Calculated properties

Ag2ZnSnTe3S in Cm | r²SCAN+rVV10 | band centre from the Fermi level (filled shells, S 3p): -3.91 eV
Rb2Pd2NpTe4 in C2/m | r²SCAN+rVV10 | band centre from the Fermi level (filled shells, Np 5f): -0.83 eV | electrons per atom (filled shells, Te 5s): 1.7 | band centre from the Fermi level (filled shells, Te 5s): -10.98 eV | electrons per atom (filled shells, Te 5p): 4.5 | band centre from the Fermi level (filled shells, Te 5p): -2.55 eV